{"compound": "GeLi4O10SiV2", "space_group": "P-4m2", "method": "r2SCAN+U", "field gradient Vzz (Li) [×10²¹ V/m²]": 0.29, "field gradient's asymmetry (Li)": 0.03, "quadrupole coupling size (Li) [MHz]": 0.280, "highest NQR line (Li) [MHz]": 0.140, "field gradient Vzz (Ge) [×10²¹ V/m²]": -0.42, "field gradient's asymmetry (Ge)": 0.01}
{"compound": "Rb2Tl2SnCl6", "space_group": "C2/m", "method": "r2SCAN+rVV10", "field gradient Vzz (Sn) [×10²¹ V/m²]": 0.67, "field gradient's asymmetry (Sn)": 0.94}
{"compound": "EuKO8Se2", "space_group": "P-1", "method": "DFT (r2SCAN)", "field gradient Vzz (K) [×10²¹ V/m²]": -1.93, "field gradient's asymmetry (K)": 0.82, "quadrupole coupling size (K) [MHz]": 2.82, "highest NQR line (K) [MHz]": 1.56}
{"compound": "LaY3Se4", "space_group": "Pm-3m", "method": "r2SCAN+rVV10", "field gradient Vzz (La) [×10²¹ V/m²]": 0.00, "field gradient Vzz (Y) [×10²¹ V/m²]": 0.56, "field gradient's asymmetry (Y)": 0.00}